L21 Ni2MnSi was studied in DFT (LDA), where its total spin moment per formula unit equals 3.53 μB.

Within DFT-r2SCAN, the cesium nickel telluride CsNi2Te2 in I4/mmm is found to have a total spin moment per formula unit of 0.00 μB.

Within DFT-PBEsol, intermetallic Ni5Ir in P4/mmm is found to have a total spin moment per formula unit of 2.59 μB.

Within DFT-r2SCAN, NiAu5 in Amm2 is found to have a total spin moment per formula unit of 0.00 μB.

K4CdP2 in R-3m was studied in DFT-r2SCAN, where its total spin moment per formula unit equals 0.00 μB.

Within DFT-r2SCAN, the titanium niobium germanide TiNb2Ge2 in Cmmm is found to have a total spin moment per formula unit of 0.00 μB.

Within PBE+U, the cesium manganese vanadium oxide CsMnVO4 in R-3m is found to have a total spin moment per formula unit of 0.00 μB.

Within vdW-DF-cx, L12 CoNi3 in Pm-3m is found to have a total spin moment per formula unit of 3.57 μB.

RbLiMnO2 in Amm2 was studied in DFT-PBEsol, where its total spin moment per formula unit equals 0.00 μB.

Within r2SCAN+rVV10, Mn2Ga2S5 in P-3m1 is found to have a total spin moment per formula unit of 0.00 μB.

Within DFT-r2SCAN, ZnCaNF in R-3m is found to have a total spin moment per formula unit of 0.00 μB.

intermetallic Co2NiPt in I4/mmm was studied in r2SCAN+rVV10 (remark: another spin order may be lower), where its total spin moment per formula unit equals 4.95 μB.

the magnesium vanadium oxide Mg3VO4 in Cmmm was studied in revTPSS, where its total spin moment per formula unit equals 0.00 μB.

the gallium vanadium selenide Ga2VSe4 in P-3m1 was studied in r2SCAN+rVV10, where its total spin moment per formula unit equals 0.00 μB.

Within DFT-r2SCAN, PbFCl-type praseodymium oxychloride (remark: 4f moments left out) is found to have a total spin moment per formula unit of 0.00 μB.

Within DFT-PBE, the calcium rhodium phosphide CaRhP in Pnma is found to have a total spin moment per formula unit of 0.00 μB.

TiGeSb in P4/nmm was studied in DFT-r2SCAN, where its total spin moment per formula unit equals 0.00 μB.

the cobalt nickel silicide Co3NiSi8 in P4/mmm was studied in DFT-r2SCAN, where its total spin moment per formula unit equals 0.00 μB.

YTaSi in P4/nmm was studied in DFT-r2SCAN, where its total spin moment per formula unit equals 0.65 μB.

potassium orthonitrate in Pnma was studied in DFT-HSE06, where its total spin moment per formula unit equals 0.00 μB.

the calcium palladium hydride Ca2PdH4 in Imm2 was studied in DFT-r2SCAN, where its total spin moment per formula unit equals 0.00 μB.

the molybdenum technetium oxide Mo4Tc6O27 in P-3m1 was studied in r2SCAN+U, where its total spin moment per formula unit equals 2.72 μB.

Mn(BF4)F in C2/c was studied in r2SCAN+U, where its total spin moment per formula unit equals 0.00 μB.

Within DFT (LDA), intermetallic VIr in Pm-3m is found to have a total spin moment per formula unit of 0.96 μB.

hafnium disulfide in P-3m1 was studied in DFT-r2SCAN, where its total spin moment per formula unit equals 0.00 μB.

intermetallic Ti2FeRu in Fm-3m was studied in DFT-r2SCAN, where its total spin moment per formula unit equals 0.00 μB.

CsPd4Sb2 in Cmmm was studied in r2SCAN+rVV10, where its total spin moment per formula unit equals 0.00 μB.

Co2H in Pnnm was studied in DFT-r2SCAN, where its total spin moment per formula unit equals 3.32 μB.

Within DFT (LDA), the manganese lead chloride MnPbCl6 in R3 (remark: another spin order may be lower) is found to have a total spin moment per formula unit of 3.00 μB.

BaSrMn2O5 in P4/mmm was studied in r2SCAN+U, where its total spin moment per formula unit equals 0.00 μB.

the lanthanum nickel zinc silicide LaNi2ZnSi in I4mm was studied in DFT-r2SCAN, where its total spin moment per formula unit equals 0.00 μB.

the niobium molybdenum iodide NbMoI8 in Ccc2 was studied in r2SCAN+rVV10, where its total spin moment per formula unit equals 3.0 μB.